We ran DFT-r2SCAN on PdAg2Au (space group I4/mmm) and found that its absorption cross section per unit volume of a small sphere in water from 400 to 700 nm is 25 μm²/μm³ and its absorption cross section per unit volume of a small sphere in water from 700 to 1350 nm is 5.6 μm²/μm³.